Computed values

1. YHfZn17 (R3m): r2SCAN meta-GGA yttrium 4d density of states at the Fermi energy per eV per yttrium atom 0.58, hafnium 5d density of states at the Fermi energy per eV per hafnium atom 0.67, zinc 3d density of states at the Fermi energy per eV per zinc atom 0.005
2. V4FeNi15 (P4/mmm): r2SCAN meta-GGA DOS at the Fermi level 0.86 per eV per atom
3. NdFeO3 (Pnma): r²SCAN+U, with HSE06's ε∞ static relative permittivity 24
4. LiY4CuO8 (Cmmm): r²SCAN shifted to the HSE06 gap calculated absorption onset relative to the band gap 0.75 eV, direct absorption edge (α = 10 μm⁻¹) 3.33 eV, direct contribution to the absorption coefficient at 589 nm 0.00 per μm, ideal solar cell efficiency η (thickness L = 0.5 μm, direct absorption) 4.5 %